Computed values

Calculations on W2Ru3Ag3 (Amm2) with r2SCAN yield a cell volume V (16 atoms) of 246.5 Å³ and a volume per atom of 15.41 Å³.

Calculations on K2TeOF4 (Cmcm) with PET-OMat-S (machine-learned potential) yield a cell volume V (32 atoms) of 619.7 Å³.

With PBEsol, we obtain for SnSrF6 (No. 148) a cell volume V (hexagonal axes) of 488.3 Å³ and a number of formula units Z of 3.

With r2SCAN, we obtain for AlPrSi (No. 109) a cell volume V of 264.8 Å³, a number of formula units Z of 4 and a volume per atom of 22.07 Å³.

With r2SCAN+U, we obtain for PuRb2I2Br4 (No. 12) a cell volume V of 731.3 Å³, a number of atoms in the cell of 18 and a volume per atom of 40.63 Å³.

Calculations on BiNb2S6 (No. 12) with PBEsol yield a cell volume V (Z = 2) of 409.0 Å³ and a volume per atom of 22.72 Å³.

Calculations on SnAg2S2Te (No. 36) with r2SCAN yield a cell volume V (Z = 4) of 653.2 Å³.

Calculations on Rh2OS2 (No. 73) with r2SCAN+rVV10 yield a cell volume V (80 atoms) of 1165 Å³.

With r2SCAN+D4, we obtain for MoTe6O6F30 (No. 2) a cell volume V of 591.2 Å³, a number of atoms in the cell of 43 and a volume per atom of 13.75 Å³.

Calculations on NiRh4Bi5 (P-6m2) with r2SCAN+rVV10 yield a cell volume V of 1630 Å³ and a number of atoms in the cell of 80.

With vdW-DF-cx, we obtain for Rb2TeCl4Br2 (No. 139) a cell volume V (Z = 2) of 574.2 Å³.

With r2SCAN, we obtain for Pd3C2 (P-31m) a cell volume V of 265.2 Å³ and a number of atoms in the cell of 20.

With revPBE, we obtain for NiO (No. 131) a cell volume V (Z = 2) of 41.06 Å³.

With PET-MAD-S 1.6 (machine-learned potential), we obtain for Nb2TiN3 (No. 164) a cell volume V of 62.10 Å³ and a number of atoms in the cell of 6.

With MACE-MPA-0 (machine-learned potential), we obtain for CuAgSeO4 (No. 82) (remark: doubtful: it relaxed to a cell whose proportions differ from the given one's by over 8%) a cell volume V (14 atoms) of 219.5 Å³.

With r2SCAN+rVV10, we obtain for TiBF (No. 164) a cell volume V (6 atoms) of 60.84 Å³ and a volume per atom of 10.14 Å³.

Calculations on Y3FeAl3Si2 (P-62m) with r2SCAN yield a cell volume V of 172.0 Å³, a number of formula units Z of 1 and a volume per atom of 19.11 Å³.

Calculations on UAg2O2F4 (No. 12) with r2SCAN yield a cell volume V (Z = 2) of 253.8 Å³.

Calculations on CuAg4Cl7 (No. 8) with r2SCAN+U+rVV10 yield a cell volume V of 496.1 Å³, a number of atoms in the cell of 24 and a volume per atom of 20.67 Å³.

Calculations on CrHfN2 (No. 123) with PET-OMat-S (machine-learned potential) yield a cell volume V (4 atoms) of 42.35 Å³.

With r2SCAN+D3(BJ), we obtain for HgLuOS (No. 67) a cell volume V (16 atoms) of 295.9 Å³ and a volume per atom of 18.50 Å³.

With PBEsol, we obtain for VNiLa2O6 (No. 148) (remark: not the ground state) a cell volume V (hexagonal axes, Z = 3) of 345.1 Å³.

Calculations on SnGeSSe (No. 59) with AM05+SOC yield a cell volume V of 180.2 Å³, a number of atoms in the cell of 8 and a volume per atom of 22.52 Å³.

With MS-PBEl, we obtain for CaCO3 (No. 155) a cell volume V (hexagonal axes) of 196.6 Å³ and a number of atoms in the cell of 15.